First-principles data

r2SCAN with HSE06 band edges predicts that a C substitutional on O (C_{O}) in orthorhombic Ba2SiO4 (4c position, (x, y, z) = (0.49, 0.25, 0.58)) has a transition level above valence band (+1/0) of 2.61 eV, a transition level below conduction band (+1/0) of 3.81 eV, a transition level above valence band (0/-1) of 3.71 eV and a transition level below conduction band (0/-1) of 2.71 eV.

r2SCAN with HSE06 band edges gives O vacancy in Ba6SnNb4O18 (R-3m) (site 18h at 0.16 0.84 0.53) (remark: further charges may be stable) a transition level above valence band (+2/+1) of 3.55 eV and a transition level above valence band (+1/0) of 4.03 eV.

HSE gives H at an interstitial site (H_{i}) in LuBiB2O6 (R-3) a transition level above valence band (+1/-1) of 3.18 eV and a transition level below conduction band (+1/-1) of 2.07 eV.

HSE predicts that a Pb substitutional on Bi (Pb_{Bi}) in rhombohedral perovskite AlBiO3 has a transition level above valence band (+1/-1) of 1.08 eV and a transition level below conduction band (+1/-1) of 3.06 eV.

HSE gives a La substitutional on Ba (La_{Ba}) in Ba3As2O8 (R-3m) (3a (0, 0, 0)) a transition level above valence band (+1/-1) of 4.50 eV and a transition level below conduction band (+1/-1) of 1.79 eV.

r2SCAN+rVV10 with HSE06 band edges predicts that a N substitutional on Se (N_{Se}) in Ga2CuAgTe2Se2 (C2) has a transition level above valence band (0/-1) of 0.04 eV and a transition level below conduction band (0/-1) of 1.15 eV.

r2SCAN with HSE06 band edges gives H at an interstitial site (H_{i}) in YAg2GaS4 (yttrium silver gallium sulfide) (P1) a transition level above valence band (+1/-1) of 1.27 eV and a transition level below conduction band (+1/-1) of 0.48 eV.

DD-RSH-CAM gives a Pb substitutional on Bi (Pb_{Bi}) in Bi2NdO4Br (P4/mmm) (remark: 4f levels left out) a transition level above valence band (+1/0) of 0.61 eV, a transition level below conduction band (+1/0) of 2.07 eV, a transition level above valence band (0/-1) of 0.79 eV and a transition level below conduction band (0/-1) of 1.89 eV.

DD-RSH-CAM predicts that Zr on La's site in La3Au3Bi4 (I-43d) has a transition level above valence band (+1/0) of 0.57 eV and a transition level below conduction band (+1/0) of 0.00 eV.

DD-RSH-CAM gives a S substitutional on O (S_{O}) in TlLiHPO3 (C2) (4c position, (x, y, z) = (0.15, 0.56, 0.59)) a transition level above valence band (+1/0) of 1.62 eV and a transition level below conduction band (+1/0) of 4.73 eV.

HSE predicts that an O vacancy (V_{O}) in Ba2WO5 (barium tungsten oxide) (Pnma) (4a (0, 0, 0)) (remark: further charges may be stable) has a transition level above valence band (+2/+1) of 3.78 eV, a transition level below conduction band (+2/+1) of 0.53 eV, a transition level above valence band (+1/0) of 3.91 eV and a transition level below conduction band (+1/0) of 0.40 eV.

r2SCAN with HSE06 band edges gives a Se vacancy (V_{Se}) in olivine-type Mg2GeSe4 (Wyckoff 8d, x = 0.17, y = 0.52, z = 0.25) (remark: further charges may be stable) a transition level above valence band (+2/+1) of 0.71 eV, a transition level below conduction band (+2/+1) of 1.72 eV, a transition level above valence band (+1/0) of 0.77 eV and a transition level below conduction band (+1/0) of 1.66 eV.

r2SCAN with HSE06 band edges gives a C substitutional on O (C_{O}) in As2O5 (P41212) (8b site (0.02, 0.76, 0.67)) (remark: further charges may be stable) a transition level above valence band (0/-2) of 3.10 eV and a transition level below conduction band (0/-2) of 0.59 eV.

HSE gives C at an interstitial site (C_{i}) in 2H-WSe2 a transition level above valence band (0/-1) of 0.87 eV, a transition level below conduction band (0/-1) of 0.65 eV, a transition level above valence band (-1/-2) of 1.24 eV and a transition level below conduction band (-1/-2) of 0.28 eV.

DD-RSH-CAM predicts that H at an interstitial site (H_{i}) in MoTeO6 (R-3) has a transition level above valence band (+1/-1) of 3.29 eV and a transition level below conduction band (+1/-1) of 0.17 eV.

DD-RSH-CAM predicts that H at an interstitial site (H_{i}) in ordered CdSe0.5S0.5 (P-4m2) (remark: further charges may be stable) has a transition level above valence band (+1/-1) of 2.22 eV and a transition level below conduction band (+1/-1) of 0.04 eV.

DD-RSH-CAM gives Te vacancy in Bi6GeTe10 (R-3m) (site 6c at 0 0 0.18) a transition level above valence band (+2/0) of 0.29 eV and a transition level below conduction band (+2/0) of 0.47 eV.

r2SCAN with HSE06 band edges predicts that a Si vacancy (V_{Si}) in clinopyroxene MgCaSi2O6 has a transition level above valence band (-1/-2) of 3.93 eV, a transition level below conduction band (-1/-2) of 3.08 eV, a transition level above valence band (-2/-3) of 3.98 eV, a transition level below conduction band (-2/-3) of 3.03 eV, a transition level above valence band (-3/-4) of 4.59 eV and a transition level below conduction band (-3/-4) of 2.42 eV.

r2SCAN with HSE06 band edges gives interstitial O in Bi12SiO20 (I23) (remark: further charges may be stable) a transition level above valence band (+2/0) of 0.93 eV, a transition level below conduction band (+2/0) of 2.68 eV, a transition level above valence band (0/-2) of 1.44 eV and a transition level below conduction band (0/-2) of 2.17 eV.

HSE predicts that the Ca-vacancy pair (Ca_{Zr}–V_{O}) in m-ZrO2 has a transition level above valence band (0/-1) of 4.23 eV, a transition level below conduction band (0/-1) of 0.98 eV, a transition level above valence band (-1/-2) of 4.84 eV and a transition level below conduction band (-1/-2) of 0.36 eV.

DD-RSH-CAM gives an O vacancy (V_{O}) in Bi14Mo5O36 (bismuth molybdenum oxide) (C2) (4c position, (x, y, z) = (0.12, 0.78, 0.02)) (remark: further charges may be stable) a transition level above valence band (+2/+1) of 3.21 eV and a transition level below conduction band (+2/+1) of 1.10 eV.

r2SCAN with HSE06 band edges gives a native K interstitial (K_{i}) in K2LiAlH6 (potassium lithium aluminum hydride) (R-3m) a transition level above valence band (+1/0) of 3.59 eV and a transition level below conduction band (+1/0) of 0.10 eV.

DD-RSH-CAM gives H at an interstitial site (H_{i}) in Ge3TeSe2 (P3m1) a transition level above valence band (+1/-1) of 0.43 eV and a transition level below conduction band (+1/-1) of 0.12 eV.

HSE gives a Cu substitutional on Mg (Cu_{Mg}) in MgCN2 (P63/mmc) a transition level above valence band (+1/0) of 0.18 eV, a transition level below conduction band (+1/0) of 4.79 eV, a transition level above valence band (0/-1) of 2.24 eV and a transition level below conduction band (0/-1) of 2.73 eV.